Simulation summary

Crystal; Symmetry; Method; Result
monoclinic Fe5Rh; #12; r2SCAN; cell volume V (Z = 2) 147.4 Å³
Rb3TaCl7; P4/mbm; r2SCAN+rVV10; "cell volume V 660.7 Å³; number of atoms in the cell 22; volume per atom 30.03 Å³"
SrCrCmZrO6; R3m; r2SCAN+U; cell volume V (hexagonal axes, 30 atoms) 388.2 Å³
monoclinic H2O4RaSi; #14; r2SCAN; cell volume V (Z = 4) 416.3 Å³